Computed values

PrBi₂O₄Cl (#123) by DFT (r2SCAN) → vibrational entropy (50 K) 26.4 J/(mol K), vibrational entropy (100 K) 76.0 J/(mol K), vibrational entropy (200 K) 160.8 J/(mol K), vibrational entropy (298 K) 225.6 J/(mol K), vibrational entropy (600 K) 353.6 J/(mol K), vibrational entropy (1000 K) 452.8 J/(mol K)